First-principles data

Calculations on CaHfV2O8 (space group I-4) with DFT (r2SCAN) yield a unit cell volume of 266.4 Å³ and a number of atoms in the cell of 24.

Calculations on Ti20SnGeS36 (space group P3m1) with DFT (r2SCAN) yield a unit cell volume of 1150 Å³ and a number of formula units Z of 1.

Calculations on BaMo2O4(PO4)2 (space group P21/c) with DFT (r2SCAN) yield a unit cell volume (34 atoms) of 459.0 Å³ and a volume per atom of 13.50 Å³.

Calculations on LaIrSi (space group P4/nmm) with BEEF-vdW yield a unit cell volume of 128.7 Å³ and a number of formula units Z of 2.

With DFT (r2SCAN), we obtain for Hf3Cu2Al7 (space group R-3m) a unit cell volume (hexagonal axes) of 577.8 Å³ and a number of atoms in the cell of 36.

With DFT (r2SCAN), we obtain for Sr2Mn2As2O (space group P2_1/m) a unit cell volume of 322.3 Å³ and a number of formula units Z of 2.

With DFT (r2SCAN), we obtain for Si3H3OBr7·2H2O (space group P1) a unit cell volume of 464.0 Å³ and a number of formula units Z of 1.

With LAK, we obtain for W2MoHfSi5 (space group Cm) a unit cell volume of 266.1 Å³ and a number of atoms in the cell of 18.

With DFT (PBEsol), we obtain for NaLi3Be2Te4 (space group Cm) a unit cell volume (20 atoms) of 446.9 Å³.

Calculations on ZrTi2NiSi4 (space group Pm) with DFT (PBEsol) yield a unit cell volume of 120.5 Å³, a number of atoms in the cell of 8 and a volume per atom of 15.06 Å³.

Calculations on K2ZrO2(O2) (space group C2/c) with DFT (r2SCAN) yield a unit cell volume (28 atoms) of 467.0 Å³.

With DFT (PBEsol), we obtain for In3GaBSb5 (space group R3m) a unit cell volume (hexagonal axes, Z = 3) of 899.3 Å³ and a volume per atom of 29.98 Å³.

With DFT (PBEsol), we obtain for CdCuV2O7 (space group C2) (remark: doubtful: the run may have ended in a false, metastable or unconverged electronic or spin state) a unit cell volume of 278.5 Å³, a number of formula units Z of 2 and a volume per atom of 12.66 Å³.

With DFT (LDA), we obtain for BSb (space group P-6m2) a unit cell volume of 86.61 Å³ and a number of atoms in the cell of 4.

With PET-OMat-S (machine-learned potential), we obtain for L12 HfIr3 a unit cell volume of 62.35 Å³ and a number of formula units Z of 1.

Calculations on MoPt2S6 (space group C2/m) with r2SCAN+rVV10 yield a unit cell volume of 343.0 Å³ and a number of formula units Z of 2.

Calculations on CoPtNiCuAl4 (space group I4mm) with DFT (r2SCAN) yield a unit cell volume (32 atoms) of 406.6 Å³ and a volume per atom of 12.71 Å³.

With DFT (r2SCAN), we obtain for BaGa2GeTe6 (space group P1) a unit cell volume of 349.5 Å³ and a number of formula units Z of 1.

With DFT (PBE), we obtain for WGe2SiO8 (space group Immm) a unit cell volume of 238.7 Å³ and a number of atoms in the cell of 24.

With DFT (r2SCAN), we obtain for Ti10B3C3Si4 (space group P2/m) a unit cell volume of 258.1 Å³ and a number of atoms in the cell of 20.

With PET-OMAD-S (machine-learned potential), we obtain for Y3In3AlGaN8 (space group Cm) a unit cell volume (Z = 2) of 393.7 Å³.

With r2SCAN+D3(BJ), we obtain for RbNa2TaSe4 (space group I-42m) a unit cell volume of 493.5 Å³ and a number of atoms in the cell of 16.

With DFT (r2SCAN), we obtain for NiBe4Al (space group F-43m) a unit cell volume of 216.0 Å³, a number of formula units Z of 4 and a volume per atom of 9.000 Å³.

Calculations on CaPt3Al2 (space group P6/mmm) with PET-OMAD-S (machine-learned potential) yield a unit cell volume (Z = 1) of 104.5 Å³.

Calculations on K2Ca2SbBi (space group P4mm) with PET-OMAD-S (machine-learned potential) yield a unit cell volume (Z = 1) of 232.2 Å³.

With PET-MAD-S 1.6 (machine-learned potential), we obtain for CuGeAsS (space group R3m) a unit cell volume (hexagonal axes) of 242.8 Å³ and a number of formula units Z of 3.

Calculations on Hf3Ni2Si3 (space group Cmcm) with PET-OMat-S (machine-learned potential) yield a unit cell volume of 488.3 Å³ and a number of formula units Z of 4.

With SevenNet-l3i5 (machine-learned potential), we obtain for WMoPt4 (space group P4/mmm) a unit cell volume of 94.38 Å³ and a number of formula units Z of 1.

With SevenNet-l3i5 (machine-learned potential), we obtain for RuAg6IrPd (space group Imm2) a unit cell volume (Z = 2) of 310.4 Å³ and a volume per atom of 17.24 Å³.

Calculations on LuSc2AlN4 (space group R3m) with PET-OMAD-S (machine-learned potential) yield a unit cell volume (hexagonal axes, 24 atoms) of 259.7 Å³.

Calculations on Pb3HgSTe3 (space group R3m) with DFT (r2SCAN) yield a unit cell volume (hexagonal axes, 24 atoms) of 744.0 Å³.

Calculations on Mo2SiS6 (space group P-3m1) with optB86b-vdW yield a unit cell volume (9 atoms) of 161.9 Å³ and a volume per atom of 17.99 Å³.